Compound; Space group; Functional; Result
rhombohedral BAlP2; #160; PET-OMat-S (machine-learned potential); unit cell volume (hexagonal axes, Z = 3) 194.0 Å³
monoclinic PtIrGeSi; #6; MACE-MPA-0 (machine-learned potential); "unit cell volume 124.4 Å³; number of formula units Z 2"
19H-SiC; #156; GFN1-xTB (tight binding); unit cell volume (Z = 19) 428.9 Å³
rhombohedral YLa3; #166; DFT (r2SCAN); "unit cell volume (hexagonal axes, 12 atoms) 447.6 Å³; volume per atom 37.30 Å³"
YSBr; Pmmn; r2SCAN+D4; "unit cell volume 178.3 Å³; number of atoms in the cell 6; volume per atom 29.71 Å³"
trigonal Ga2NP; #164; rev-vdW-DF2; "unit cell volume 53.42 Å³; number of atoms in the cell 4"
LuY2As3; P-3m1; DFT (r2SCAN); "unit cell volume (6 atoms) 144.5 Å³; volume per atom 24.08 Å³"
rhombohedral Ni3FeLi4O8; #166; PBE+U; "unit cell volume (hexagonal axes) 426.7 Å³; number of atoms in the cell 48"
orthorhombic TiSe3; #63; r2SCAN+rVV10; unit cell volume (16 atoms) 366.4 Å³
Re9C2N; P-62m; PET-OMAD-S (machine-learned potential); "unit cell volume 145.8 Å³; number of formula units Z 1"
monoclinic Ni2WTiHf2Si6; #8; SevenNet-0 (machine-learned potential); unit cell volume (Z = 2) 365.7 Å³
chalcopyrite InCuTe2; -; CHGNet 0.3.0 (machine-learned potential); "unit cell volume 498.8 Å³; number of atoms in the cell 16; volume per atom 31.17 Å³"
hexagonal GaPt2Sc; #194; DFT (r2SCAN); "unit cell volume 136.4 Å³; number of atoms in the cell 8"
ZnCd2Ga2GeO8; Cm; DFT-PBE; unit cell volume (28 atoms) 341.9 Å³
BaCu3O4; Cmmm; DFT (r2SCAN); "unit cell volume 239.0 Å³; number of atoms in the cell 16"
orthorhombic NiCoTa4; #67; DFT-PBEsol; "unit cell volume 363.2 Å³; number of formula units Z 4"
cubic IrFeV6; #200; DFT (r2SCAN); unit cell volume (Z = 1) 104.3 Å³
tetragonal Al2S3; #109; SCAN+rVV10; "unit cell volume 468.7 Å³; number of formula units Z 4"
ZrAuAl2; P4/mmm; DFT-PBEsol; unit cell volume (4 atoms) 68.41 Å³
cubic Zr7HfN8; #225; DFT (r2SCAN); "unit cell volume 768.0 Å³; number of formula units Z 4; volume per atom 12.00 Å³"
SiGe; Pmm2; GFN1-xTB (tight binding); "unit cell volume 184.6 Å³; number of formula units Z 4"
Sc2Ru3In; Cmmm; DFT (r2SCAN); "unit cell volume (12 atoms) 195.7 Å³; volume per atom 16.31 Å³"
tetragonal CoPrSb2; #129; DFT (r2SCAN); unit cell volume (Z = 2) 192.8 Å³
corundum-type In2O3; R-3c; DFT (LDA); unit cell volume (hexagonal axes, Z = 6) 377.1 Å³